Q: What does DFT (r2SCAN) give for β-stannous fluoride [No. 19]?
A: The refractive indices for light polarised (along a) is 1.785, the refractive indices for light polarised (along b) is 1.807 and the refractive indices for light polarised (along c) is 1.808.